ordered Sn0.2Ge0.8S0.4Se0.6(11-20) in R3m, rhombohedral, 7.8 Å thick | PBEsol (remark: doubtful: the cells may differ in a second way, such as a distortion that only some of them made, so their differences needn't come from the stated change) | VBM depth below vacuum 4.84 eV
Lu2Cu(SO4)2(TeO3)2(010) in P-1, triclinic, O termination above 2 O, from the bulk band edges | HSE06 | VBM depth below vacuum 8.01 eV
cobalt diphosphide(100) in P21/c, monoclinic, P termination above Co, from the bulk band edges | HSE06 | VBM depth below vacuum 5.87 eV
AgBiFe2O6(O2) in P1, triclinic, (111) surface plane, O termination above half a layer of O and FeO, from the bulk band edges | r2SCAN | VBM depth below vacuum 5.83 eV
BaP4Te2(001) in Pnma, orthorhombic, P termination above P and BaTe, from the bulk band edges | HSE06 | VBM depth below vacuum 5.26 eV
Ba3Hf2TiO9(10-10) in P-3m1, trigonal, half a layer of O termination above BaHfO, 2 O and BaHfO, from the bulk band edges | r2SCAN | VBM depth below vacuum 6.45 eV
InSe in Pnnm, (100) surface, ending in Se over In and Se, from the bulk band edges | r²SCAN+rVV10 | VBM depth below vacuum 6.45 eV
6H-perovskite Ba3NiRu2O9(10-11), BaO termination above half a layer of Ni and BaO, from the bulk band edges | r²SCAN+U | VBM depth below vacuum 3.76 eV
Al2BiAs(110) in I-42d, tetragonal, Al termination above BiAs, from the bulk band edges | r²SCAN+rVV10 | VBM depth below vacuum 4.92 eV
dicesium trisulfide(110) in Cmc21, orthorhombic | r2SCAN | VBM depth below vacuum 3.53 eV
Cs2HfCl4Br2 in C2/m, (100) surface, 12.7 Å film | r²SCAN+SOC | VBM depth below vacuum 6.36 eV
Ag2Cr2O7 in P-1, (010) surface, ending in half a plane of O over O, from the bulk band edges | r2SCAN | VBM depth below vacuum 7.04 eV
Li5TaO5(010) in C2/m, monoclinic | r²SCAN+rVV10 | VBM depth below vacuum 5.73 eV
SnGe2(100) in Imma, orthorhombic, hydrogen-terminated film, 8.4 Å thick | optB88-vdW | VBM depth below vacuum 4.66 eV
LaBiO4 in C2/c, (001) surface, 8.3 Å film | HSE06 | VBM depth below vacuum 6.75 eV
CsO in Cmce, (110) surface, 10.6 Å film | r²SCAN+D4 | VBM depth below vacuum 2.06 eV